DFT results

compound	space group	functional	remark	result
monoclinic AlGa₂P₂Sb	Cm, #8	DFT (LDA)	-	unit cell volume (Z = 2) 266.7 Å³
Sr3Al2Si4	C2/m	DFT-r2SCAN	-	unit cell volume 427.0 Å³; number of formula units Z 2
orthorhombic caesium tetrabromozincate	Pnma, #62	r²SCAN+rVV10	-	unit cell volume (28 atoms) 1029 Å³
monoclinic YCuTe₂	Cm, #8	PET-MAD-S 1.6 (machine-learned potential)	-	unit cell volume (8 atoms) 224.8 Å³; volume per atom 28.10 Å³
Be8Er3Mn2Rh	Immm	DFT-PBE	-	unit cell volume 384.2 Å³; number of formula units Z 2; volume per atom 13.72 Å³
trigonal ScHfTaO₆	P3̄1c, #163	PET-OMat-S (machine-learned potential)	-	unit cell volume (18 atoms) 222.3 Å³
tetragonal V₂Co₂Ir₂ZnAl	P4̄m2, #115	DFT-r2SCAN	-	unit cell volume (8 atoms) 103.0 Å³
K3NaLi4S4	P-43m	DFT (LDA)	-	unit cell volume (12 atoms) 274.8 Å³
cubic Fe₁₃Ge₃	Pm3̄m, #221	PET-OMat-S (machine-learned potential)	-	unit cell volume 186.7 Å³; number of atoms in the cell 16
tetragonal SrMg₂H₆	P4/mmm, #123	DFT-r2SCAN	-	unit cell volume 114.2 Å³; number of formula units Z 1; volume per atom 12.69 Å³
tetragonal Fe₃Ni₂	P4/mmm, #123	EAM (force field)	doubtful: it relaxed to a cell whose proportions differ from the given one's by over 8%	unit cell volume 105.7 Å³; number of formula units Z 2
cubic Ba₂Fe₂O₇	Fd3̄m, #227	PET-OMat-S (machine-learned potential)	-	unit cell volume 1292 Å³; number of formula units Z 8
antiperovskite Sc₃InN	-	DFT-r2SCAN	-	unit cell volume (5 atoms) 88.40 Å³; volume per atom 17.68 Å³
tetragonal FrK₂NbO₄	I4̄2m, #121	DFT-r2SCAN	-	unit cell volume (16 atoms) 351.5 Å³
tetragonal CrRh₂Sn	I4/mmm, #139	DFT-r2SCAN	-	unit cell volume 121.1 Å³; number of atoms in the cell 8
orthorhombic LiCd₂MoF₈	Cmmm, #65	r²SCAN+U	-	unit cell volume 331.0 Å³; number of atoms in the cell 24
monoclinic Sr₂TeO₅	C2/c, #15	DFT-PBEsol	-	unit cell volume 453.6 Å³; number of atoms in the cell 32
tetragonal FeRh₂Pt₉	P4/mmm, #123	DFT-r2SCAN	-	unit cell volume (12 atoms) 178.0 Å³
triclinic XeN₂O₄F₂	P1̄, #2	HSE06+D3(BJ)	-	unit cell volume 150.7 Å³; number of formula units Z 1
Ca2PbSnO6	P21/c	DFT-HSE06	-	unit cell volume 258.5 Å³; number of atoms in the cell 20; volume per atom 12.92 Å³
monoclinic MgPbSSe	Cm, #8	DFT-PBE	-	unit cell volume (Z = 2) 190.8 Å³
tetragonal Ta₂V₂Cr₇FeMo₄	I4̄2m, #121	DFT-r2SCAN	doubtful	unit cell volume (32 atoms) 451.5 Å³
orthorhombic BaMgSeS	Pmm2, #25	r²SCAN+SOC	-	unit cell volume (Z = 2) 218.0 Å³
tetragonal Cr₇N	P4/nmm, #129	DFT-r2SCAN	-	unit cell volume (Z = 2) 191.0 Å³